Computed values

r2SCAN gives Y8IrZn2 (C2/m) a unit-cell volume of 586.4 Å³ and a number of formula units Z of 2.